Simulation summary

According to r²SCAN+rVV10 with HSE06 band edges, F substituting for Se in monoclinic AgZnInSe₃ (silver zinc indium selenide) (Cm) (site 2a at 0.5 0 0.27, in the growth that favours it most) (remark: further charges may be stable) has an energy of formation for net charge +1 with the electron chemical potential at the VBM of 0.71 eV and an energy of formation for net charge -1 with the electron chemical potential at the VBM of 2.40 eV.

According to r²SCAN+rVV10 with HSE06 band edges, Sb substituting for Te in cadmium(II) telluride (in the growth that favours it most) (remark: further charges may be stable) has an energy of formation for net charge +1 with the electron chemical potential at the VBM of 1.09 eV, an energy of formation for net charge 0 with the electron chemical potential at the VBM of 0.91 eV and an energy of formation for net charge -1 with the electron chemical potential at the VBM of 1.43 eV.